Simulation summary

When As_Se in Rb2Pd3Se4 (space group Fddd) is calculated with r²SCAN+rVV10 with HSE06 band edges, the zero-phonon line for electron capture in charge state 0 is 0.84 eV, the structural relaxation energy after a defect of charge 0 captures an electron is 0.21 eV, the average phonon energy for electron capture in charge state 0 is 15 meV, the lower bound on the electron–phonon coupling strength (Huang–Rhys S) for electron capture at defect charge 0 is 14.5, the classical energy barrier to non-radiative electron capture by the defect in charge state 0 is 0.46 eV and the E_em (radiative e⁻ capture, initial charge 0) is 0.63 eV.
When interstitial H in BiGaTeO6 (space group P312) is calculated with r²SCAN with HSE06 band edges, the zero-phonon line energy E_ZPL for capture of a hole by the defect with charge -1 is 2.12 eV, the Franck–Condon relaxation energy on hole trapping by the -1 charge state is 1.34 eV, the mean phonon energy ħω for hole capture at q = -1 is 46 meV, the lower bound on the Huang–Rhys factor S for hole capture in charge state -1 is 29.3, the classical hole capture barrier (q = -1) is 0.11 eV and the vertical emission energy for radiative hole capture by the -1 state is 0.77 eV.
When V_As in CdSiAsP (space group Cc) is calculated with r²SCAN with HSE06 band edges, the zero-phonon line for electron capture in charge state 0 is 1.09 eV, the structural relaxation energy after a defect of charge 0 captures an electron is 0.21 eV, the average phonon energy for electron capture in charge state 0 is 34 meV, the lower bound on the electron–phonon coupling strength (Huang–Rhys S) for electron capture at defect charge 0 is 6.1, the classical energy barrier to non-radiative electron capture by the defect in charge state 0 is 0.96 eV and the E_em (radiative e⁻ capture, initial charge 0) is 0.89 eV.
When Si_i in β-Si3N4 is calculated with HSE, the zero-phonon line for electron capture in charge state +2 is 3.69 eV, the structural relaxation energy after a defect of charge +2 captures an electron is 0.62 eV, the average phonon energy for electron capture in charge state +2 is 84 meV, the lower bound on the electron–phonon coupling strength (Huang–Rhys S) for electron capture at defect charge +2 is 7.3, the classical energy barrier to non-radiative electron capture by the defect in charge state +2 is 3.82 eV and the E_em (radiative e⁻ capture, initial charge +2) is 3.07 eV.
When O vacancy in Sr4Cu2O7 (space group P21/c) (site 4e at 0.0 0.51 0.77) is calculated with r²SCAN with HSE06 band edges (remark: further charges may be stable), the zero-phonon line energy E_ZPL for capture of a hole by the defect with charge 0 is 1.28 eV, the Franck–Condon relaxation energy on hole trapping by the 0 charge state is 0.29 eV, the mean phonon energy ħω for hole capture at q = 0 is 45 meV, the lower bound on the Huang–Rhys factor S for hole capture in charge state 0 is 6.4, the classical hole capture barrier (q = 0) is 0.84 eV and the vertical emission energy for radiative hole capture by the 0 state is 0.99 eV.
When antisite Al on the Bi sublattice in Bi₃Al₅O₁₂ (space group Ia3̄d) is calculated with r²SCAN with HSE06 band edges (remark: further charges may be stable), the zero-phonon line energy E_ZPL for capture of a hole by the defect with charge -2 is 3.23 eV, the Franck–Condon relaxation energy on hole trapping by the -2 charge state is 0.95 eV, the vertical emission energy for radiative hole capture by the -2 state is 2.28 eV and the 300 K emission peak width (FWHM) for capture of a VBM hole by the -2 charge state is 0.58 eV.
We ran r²SCAN+rVV10 with HSE06 band edges on La_Bi in rhombohedral BiI3 (remark: further charges may be stable) and found that its zero-phonon line energy E_ZPL for capture of a hole by the defect with charge -2 is 2.79 eV, its Franck–Condon relaxation energy on hole trapping by the -2 charge state is 0.47 eV, its mean phonon energy ħω for hole capture at q = -2 is 10 meV, its lower bound on the Huang–Rhys factor S for hole capture in charge state -2 is 44.5, its classical hole capture barrier (q = -2) is 2.90 eV and its vertical emission energy for radiative hole capture by the -2 state is 2.32 eV.
We ran r²SCAN with HSE06 band edges on Si on Be's site in MgBeSi2P4 (space group I-4) (remark: further charges may be stable) and found that its zero-phonon line energy E_ZPL for capture of a hole by the defect with charge +1 is 1.37 eV, its Franck–Condon relaxation energy on hole trapping by the +1 charge state is 0.29 eV, its mean phonon energy ħω for hole capture at q = +1 is 41 meV, its lower bound on the Huang–Rhys factor S for hole capture in charge state +1 is 7.1, its classical hole capture barrier (q = +1) is 0.98 eV and its vertical emission energy for radiative hole capture by the +1 state is 1.08 eV.
When interstitial H in HfV2O7 (space group Pa-3) is calculated with r²SCAN with HSE06 band edges, the zero-phonon line energy E_ZPL for capture of a hole by the defect with charge 0 is 3.34 eV, the Franck–Condon relaxation energy on hole trapping by the 0 charge state is 1.01 eV, the mean phonon energy ħω for hole capture at q = 0 is 100 meV, the lower bound on the Huang–Rhys factor S for hole capture in charge state 0 is 10.1, the classical hole capture barrier (q = 0) is 1.34 eV and the vertical emission energy for radiative hole capture by the 0 state is 2.33 eV.
When V_S in GeSiS3 (space group P2_1/c) (Wyckoff position 4e at (0.51, 0.74, 0.8)) is calculated with r²SCAN+rVV10 with HSE06 band edges (remark: further charges may be stable), the zero-phonon line energy E_ZPL for capture of a hole by the defect with charge -2 is 2.12 eV, the Franck–Condon relaxation energy on hole trapping by the -2 charge state is 0.70 eV, the mean phonon energy ħω for hole capture at q = -2 is 27 meV, the classical hole capture barrier (q = -2) is 0.72 eV, the vertical emission energy for radiative hole capture by the -2 state is 1.42 eV and the 300 K emission peak width (FWHM) for capture of a VBM hole by the -2 charge state is 0.47 eV.
We ran r²SCAN with HSE06 band edges on Nb_Hf in Na2HfSi2O7 (space group P-1) and found that its zero-phonon line energy E_ZPL for capture of a hole by the defect with charge 0 is 3.97 eV, its Franck–Condon relaxation energy on hole trapping by the 0 charge state is 1.17 eV, its mean phonon energy ħω for hole capture at q = 0 is 96 meV, its lower bound on the Huang–Rhys factor S for hole capture in charge state 0 is 12.2 and its vertical emission energy for radiative hole capture by the 0 state is 2.80 eV.
We ran r²SCAN with HSE06 band edges on Nb on Ti's site in TiSnO4 (space group Cm) (site 2a at 0.34 0 0.82) (remark: further charges may be stable) and found that its zero-phonon line energy E_ZPL for capture of a hole by the defect with charge 0 is 3.04 eV, its Franck–Condon relaxation energy on hole trapping by the 0 charge state is 0.75 eV, its mean phonon energy ħω for hole capture at q = 0 is 74 meV, its lower bound on the Huang–Rhys factor S for hole capture in charge state 0 is 10.1, its classical hole capture barrier (q = 0) is 1.74 eV and its vertical emission energy for radiative hole capture by the 0 state is 2.29 eV.
When Mg on Y's site in SrY2Si3O10 (space group P-1) (site 2i at 0.34 0.24 0.69) is calculated with r²SCAN with HSE06 band edges (remark: further charges may be stable), the zero-phonon line for electron capture in charge state 0 is 4.94 eV, the structural relaxation energy after a defect of charge 0 captures an electron is 1.37 eV, the average phonon energy for electron capture in charge state 0 is 73 meV, the lower bound on the electron–phonon coupling strength (Huang–Rhys S) for electron capture at defect charge 0 is 18.9, the classical energy barrier to non-radiative electron capture by the defect in charge state 0 is 2.32 eV and the E_em (radiative e⁻ capture, initial charge 0) is 3.57 eV.
We ran r²SCAN+rVV10 with HSE06 band edges on interstitial Sb in stibnite Sb2S3 (space group Pnma) and found that its zero-phonon line energy E_ZPL for capture of a hole by the defect with charge +2 is 1.10 eV, its mean phonon energy ħω for hole capture at q = +2 is 34 meV and its 300 K emission peak width (FWHM) for capture of a VBM hole by the +2 charge state is 0.36 eV.
We ran r²SCAN with HSE06 band edges on V_Sb in PtSiSb (space group Pbca) and found that its zero-phonon line energy E_ZPL for capture of a hole by the defect with charge 0 is 0.23 eV, its Franck–Condon relaxation energy on hole trapping by the 0 charge state is 0.04 eV, its vertical emission energy for radiative hole capture by the 0 state is 0.18 eV and its 300 K emission peak width (FWHM) for capture of a VBM hole by the 0 charge state is 0.11 eV.
We ran r²SCAN with HSE06 band edges on As_Te in OsTe2 (space group Pnnm) and found that its zero-phonon line for electron capture in charge state 0 is 0.86 eV, its structural relaxation energy after a defect of charge 0 captures an electron is 0.23 eV, its average phonon energy for electron capture in charge state 0 is 21 meV, its lower bound on the electron–phonon coupling strength (Huang–Rhys S) for electron capture at defect charge 0 is 10.7, its classical energy barrier to non-radiative electron capture by the defect in charge state 0 is 0.44 eV and its E_em (radiative e⁻ capture, initial charge 0) is 0.63 eV.
When V_C in 8H-SiC (2b site (1/3, 2/3, 0.22)) is calculated with DD-RSH-CAM, the zero-phonon line energy E_ZPL for capture of a hole by the defect with charge +1 is 1.86 eV, the Franck–Condon relaxation energy on hole trapping by the +1 charge state is 0.60 eV, the mean phonon energy ħω for hole capture at q = +1 is 69 meV, the lower bound on the Huang–Rhys factor S for hole capture in charge state +1 is 8.7, the classical hole capture barrier (q = +1) is 0.66 eV and the vertical emission energy for radiative hole capture by the +1 state is 1.26 eV.
When Li on Zn's site in MgZnSe2 (space group Pna21) is calculated with r²SCAN+rVV10 with HSE06 band edges (remark: further charges may be stable), the zero-phonon line for electron capture in charge state 0 is 2.58 eV, the structural relaxation energy after a defect of charge 0 captures an electron is 0.55 eV, the average phonon energy for electron capture in charge state 0 is 28 meV, the lower bound on the electron–phonon coupling strength (Huang–Rhys S) for electron capture at defect charge 0 is 19.8, the classical energy barrier to non-radiative electron capture by the defect in charge state 0 is 1.89 eV and the E_em (radiative e⁻ capture, initial charge 0) is 2.03 eV.
When Ti on Al's site in YAG (Y3Al5O12) (space group Ia-3d) (site 16a at 0 0 0) is calculated with r²SCAN with HSE06 band edges, the zero-phonon line energy E_ZPL for capture of a hole by the defect with charge 0 is 4.53 eV, the Franck–Condon relaxation energy on hole trapping by the 0 charge state is 1.17 eV, the mean phonon energy ħω for hole capture at q = 0 is 79 meV, the lower bound on the Huang–Rhys factor S for hole capture in charge state 0 is 14.8 and the vertical emission energy for radiative hole capture by the 0 state is 3.36 eV.
We ran r²SCAN with HSE06 band edges on V_Y in Y6MoO12 (space group R-3) (remark: further charges may be stable) and found that its zero-phonon line energy E_ZPL for capture of a hole by the defect with charge 0 is 1.84 eV and its Franck–Condon relaxation energy on hole trapping by the 0 charge state is 1.53 eV.
When Li on Ca's site in LiCaYBr6 (space group P-31c) is calculated with r²SCAN+rVV10 with HSE06 band edges (remark: further charges may be stable), the zero-phonon line for electron capture in charge state 0 is 4.08 eV, the structural relaxation energy after a defect of charge 0 captures an electron is 1.21 eV, the average phonon energy for electron capture in charge state 0 is 21 meV, the lower bound on the electron–phonon coupling strength (Huang–Rhys S) for electron capture at defect charge 0 is 58.0, the classical energy barrier to non-radiative electron capture by the defect in charge state 0 is 1.70 eV and the E_em (radiative e⁻ capture, initial charge 0) is 2.87 eV.
When Ge on As's site in InAsS3 (space group Cmc21) is calculated with r²SCAN+rVV10 with HSE06 band edges, the zero-phonon line for electron capture in charge state 0 is 0.96 eV, the structural relaxation energy after a defect of charge 0 captures an electron is 0.41 eV, the average phonon energy for electron capture in charge state 0 is 28 meV, the lower bound on the electron–phonon coupling strength (Huang–Rhys S) for electron capture at defect charge 0 is 14.4, the classical energy barrier to non-radiative electron capture by the defect in charge state 0 is 0.18 eV and the E_em (radiative e⁻ capture, initial charge 0) is 0.55 eV.
We ran r²SCAN+rVV10 with HSE06 band edges on Al_Cd in defect chalcopyrite CdAl2Te4 and found that its zero-phonon line energy E_ZPL for capture of a hole by the defect with charge -1 is 2.08 eV, its Franck–Condon relaxation energy on hole trapping by the -1 charge state is 0.68 eV, its vertical emission energy for radiative hole capture by the -1 state is 1.40 eV and its 300 K emission peak width (FWHM) for capture of a VBM hole by the -1 charge state is 0.45 eV.
When Cr_Cu in Cu2GaBS4 (space group I-4) (Wyckoff position 2a (0, 0, 0)) is calculated with r²SCAN with HSE06 band edges, the zero-phonon line for electron capture in charge state +1 is 2.06 eV, the structural relaxation energy after a defect of charge +1 captures an electron is 0.15 eV, the average phonon energy for electron capture in charge state +1 is 44 meV, the lower bound on the electron–phonon coupling strength (Huang–Rhys S) for electron capture at defect charge +1 is 3.4, the classical energy barrier to non-radiative electron capture by the defect in charge state +1 is 6.08 eV and the E_em (radiative e⁻ capture, initial charge +1) is 1.91 eV.